DFT results

CsAgSiC (No. 40) | PBEsol | unit-cell volume (16 atoms) 566.3 Å³ | volume per atom 35.39 Å³
SnNb2O6 (Pbcn) | r2SCAN | unit-cell volume (36 atoms) 476.6 Å³ | volume per atom 13.24 Å³
Cs₂NaSiSe (No. 111) | r²SCAN+rVV10 | unit-cell volume 717.0 Å³ | number of formula units Z 4
BaSiBO₄F (No. 14) | r2SCAN | unit-cell volume 430.4 Å³ | number of formula units Z 4 | volume per atom 13.45 Å³
FePt₅Si (No. 123) | r2SCAN | unit-cell volume (Z = 1) 105.3 Å³
CsNdHgSe₃ (No. 63) | HSE06 | unit-cell volume 806.9 Å³ | number of formula units Z 4
K2NiF4-type Ba₂RuO₄ | r2SCAN | unit-cell volume (Z = 2) 214.3 Å³
ScBi₃Se₂Te₄ (No. 44) | r2SCAN | unit-cell volume (Z = 2) 620.7 Å³
In₃Al₂N₂P₃ (No. 160) | r2SCAN | unit-cell volume (hexagonal axes) 578.1 Å³ | number of formula units Z 3 | volume per atom 19.27 Å³
Ca2YbO3 (P-3m1) | r2SCAN | unit-cell volume (6 atoms) 82.50 Å³
K3TlF6 (P21/c) | r2SCAN | unit-cell volume (Z = 2) 366.2 Å³
K₂LiAsI₆ (No. 148) | r²SCAN+rVV10 | unit-cell volume (hexagonal axes) 1103 Å³ | number of atoms in the cell 30 | volume per atom 36.77 Å³
NbRu₄Al₃ (No. 65) | PBEsol | unit-cell volume 220.3 Å³ | number of formula units Z 2 | volume per atom 13.77 Å³
AgCd₂GaSe₄ (No. 6) | r2SCAN | unit-cell volume 218.0 Å³ | number of atoms in the cell 8
CaBe₂As₂ (No. 164) | LDA | unit-cell volume (5 atoms) 83.92 Å³ | volume per atom 16.79 Å³
TaMoCoPt (No. 2) | HSE06 | unit-cell volume (Z = 1) 57.48 Å³